- orthorhombic LiAgTe in Pnma: r²SCAN unit-cell volume 282.2 Å³, number of atoms in the cell 12, volume per atom 23.52 Å³
- trigonal Mg<sub>2</sub>CaSb<sub>2</sub> in P-3m1: r²SCAN unit-cell volume (Z = 1) 142.3 Å³, volume per atom 28.47 Å³
- Heusler GaNi<sub>2</sub>Sc: r²SCAN unit-cell volume (16 atoms) 214.6 Å³, volume per atom 13.41 Å³
- trigonal YLi<sub>3</sub>As<sub>2</sub> in P-3m1: r²SCAN unit-cell volume (Z = 1) 104.8 Å³
- W2TeO9 in Cmmm: PET-MAD-S 1.6 (machine-learned potential) unit-cell volume (24 atoms) 354.9 Å³
- orthorhombic TaAgCs<sub>2</sub>S<sub>4</sub> in Fddd: GGA-PBEsol unit-cell volume 2018 Å³, number of atoms in the cell 64, volume per atom 31.53 Å³
- cubic CeB<sub>6</sub> in Pm-3m: PBEsol+D3(BJ) unit-cell volume 67.08 Å³, number of atoms in the cell 7, volume per atom 9.583 Å³
- orthorhombic SnCdCaGeTe<sub>4</sub> in Pmmm: r2SCAN+rVV10 unit-cell volume (Z = 1) 235.9 Å³
- orthorhombic MgSiO<sub>3</sub> in Pbcn: SevenNet-0 (machine-learned potential) unit-cell volume (Z = 8) 446.1 Å³
- cubic Al<sub>3</sub>GaP<sub>4</sub> in P-43m: r²SCAN unit-cell volume 163.6 Å³, number of formula units Z 1
- tetragonal FeTa<sub>4</sub>P in P4/mcc: GGA-PBEsol unit-cell volume (Z = 2) 184.1 Å³
- tetragonal BiSnNa<sub>2</sub> in P4/mmm: r2SCAN+rVV10 unit-cell volume (12 atoms) 319.6 Å³
- tetragonal In<sub>2</sub>AuBaSi in I4mm: r²SCAN unit-cell volume 252.4 Å³, number of formula units Z 2, volume per atom 25.24 Å³
- zincblende GaP: PBEsol+D3 unit-cell volume (8 atoms) 161.6 Å³, volume per atom 20.20 Å³
- rhombohedral Mn<sub>3</sub>MgLi<sub>2</sub>O<sub>8</sub> in R-3m: GGA-PBE unit-cell volume (hexagonal axes, Z = 3) 423.4 Å³
- trigonal Zn<sub>5</sub>MgSe<sub>6</sub> in P3m1: GGA-PBEsol unit-cell volume 275.5 Å³, number of formula units Z 1, volume per atom 22.96 Å³
- tetragonal Au<sub>3</sub>Ni in P4/mmm: AM05 unit-cell volume (4 atoms) 61.96 Å³, volume per atom 15.49 Å³
- cubic SnAg<sub>2</sub>Sb in Fm-3m: MACE-MPA-0 (machine-learned potential) unit-cell volume (16 atoms) 371.9 Å³
- rhombohedral ZnMg<sub>3</sub>O<sub>4</sub> in R-3m: r²SCAN unit-cell volume (hexagonal axes) 224.8 Å³, number of formula units Z 3, volume per atom 9.367 Å³
- tetragonal HfSiC<sub>2</sub> in P-4m2: r2SCAN+rVV10 unit-cell volume (Z = 1) 51.97 Å³
- BaSr4Sc in Amm2: GGA-PBEsol unit-cell volume 546.2 Å³, number of atoms in the cell 12
- monoclinic PbMg<sub>2</sub>I<sub>6</sub> in C2/m: rVV10 unit-cell volume 681.5 Å³, number of atoms in the cell 18, volume per atom 37.86 Å³
- cubic ordered ScAs<sub>0.25</sub>P<sub>0.75</sub> in Pm-3m: PET-OMat-S (machine-learned potential) unit-cell volume 154.3 Å³, number of atoms in the cell 8, volume per atom 19.29 Å³
- Ra3In2O5Cl2 in I4/mmm: r²SCAN unit-cell volume (24 atoms) 478.3 Å³
- cubic PbSrBa in F-43m: r²SCAN unit-cell volume 569.4 Å³, number of formula units Z 4
- orthorhombic Zr<sub>3</sub>GeSi in Cmmm: r²SCAN unit-cell volume 382.2 Å³, number of formula units Z 4
- tetragonal CaTeSe<sub>2</sub> in P4mm: PET-OMat-S (machine-learned potential) unit-cell volume 111.9 Å³, number of atoms in the cell 4
- tetragonal Al<sub>4</sub>Nb in I4/m: mBEEF unit-cell volume (10 atoms) 159.1 Å³, volume per atom 15.91 Å³
- Mg2PtPd in P4/mmm: r²SCAN unit-cell volume (4 atoms) 62.03 Å³
- Li2PtH6 in Fm-3m: CHGNet 0.3.0 (machine-learned potential) unit-cell volume (36 atoms) 305.5 Å³, volume per atom 8.487 Å³
- monoclinic CdNaCsO<sub>2</sub> in C2/m: r²SCAN unit-cell volume (Z = 4) 378.1 Å³, volume per atom 18.90 Å³
- AlBN2 in P3m1: LDA unit-cell volume 31.87 Å³, number of formula units Z 1, volume per atom 7.968 Å³